Computed values

## TaAs(103) [I4_1md]/Al2O3(100) [C2/m] junction
r2SCAN+rVV10 results
shortest nearest-neighbour distance across the interface: 3.00 Å
dipole potential step across the interface: 0.157 eV